DFT results

- triclinic C30H20Cl2 (space group P-1, no. 2): r2SCAN+rVV10 V_zz at the Cl nucleus 34.2 ×10²¹ V/m², EFG asymmetry (Cl) 0.12, absolute value of eQV_zz/h at the chlorine nucleus 67.6 MHz, max. NQR freq. (Cl) 33.9 MHz
- trigonal zinc oxide (ZnO) (space group P3m1, no. 156): r2SCAN (remark: signs depend on the cell's orientation) Pockels coefficient r33 -4.25 pm/V, Pockels coefficient r13 2.13 pm/V, Pockels coefficient r51 1.99 pm/V, Pockels coefficient r22 1.80 pm/V
- RaPo (space group Fm-3m), temperature: 300: r2SCAN lattice contribution to the c-axis thermal conductivity at 300 K from Boltzmann transport theory at the r2SCAN level 5.04 W m⁻¹ K⁻¹
- rhombohedral In7NAs6 (space group R3m, no. 160), +0.8% biaxial strain in the (0001) plane: r2SCAN lattice parameter along the a axis 4.252 Å, lattice parameter c 72.04 Å, theoretical density 5.597 g cm⁻³, mean NN distance 2.548 Å, shortest N–neighbor distance in the first coordination shell 2.165 Å, d_max from N to its first coordination shell 2.165 Å
- orthorhombic GaSeI (space group Pca21, no. 29): r2SCAN+rVV10 Ga 4s electron count per atom (filled states) 1.1, band center ε_4s − E_VBM of occupied Ga states -7.17 eV, Ga 4p electron count per atom (filled states) 1.7, Se 4p electron count per atom (filled states) 4.4, band center ε_4p − E_VBM of occupied Se states -2.91 eV, I 5p electron count per atom (filled states) 5.2
- In2TeS4 (space group C2/m), -2.25% biaxial strain in the (001) plane: r2SCAN+D3(BJ) E_strain 4.124 meV atom⁻¹, average in-plane stress (tensile positive) -1.149 GPa
- hexagonal Eu(SH)I (space group P63mc, no. 186): r2SCAN+rVV10 shifted to the HSE06 gap direct absorption onset at α = 1 μm⁻¹ 2.97 eV, calculated excess of the optical onset over the energy gap 0.09 eV, direct absorption onset at α = 10 μm⁻¹ 3.28 eV, absorption coefficient at 589 nm from direct transitions 0.00 per μm, ideal PCE at 0.5 μm absorber thickness (direct transitions only) 4.8 %
- tungsten sulfoselenide/MoSSe van der Waals heterostructure: r2SCAN+rVV10 with HSE06 band edges (remark: this method failed a lab check: barrier for holes) E_v(MoSSe) - E_v(WSeS) 0.296 eV
- Al2O3 glass, substitutional strontium on the aluminum site, mean over sites: r2SCAN (remark: the same calculation in HSE06 failed its lab check; a learned potential made the glass) acceptor ionization energy (-1/0) 0.35 eV
- ordered Hf0.5Zr0.5O2 (space group Pc, no. 7), substitutional tungsten on the hafnium site complexed with a vacant hafnium site, an ordered alloy: r2SCAN (remark: W_Hf–v_Hf(-4) may not be converged; W_Hf–v_Hf can rearrange into a lower defect; v_Hf can rearrange into a lower defect; a level of W_Hf–v_Hf may be missing) binding energy of the complex (W_Hf (q = 0) + Va_Hf (q = -4) ⇌ (W_Hf–Va_Hf) (q = -4), positive if bound) 0.06 eV
- HgCdSeS (space group R3m): r2SCAN+rVV10 mean phonon frequency 136 cm^-1, Debye characteristic temperature from the first moment of the phonon spectrum 261 K, width of the widest forbidden frequency range between phonon bands 42 cm^-1, E_ZPE 25.3 meV atom⁻¹, c_v at 298 K 0.224 J/g·K
- Li2Cd2PSb (space group R3m): HSE06 calculated band gap 0.40 eV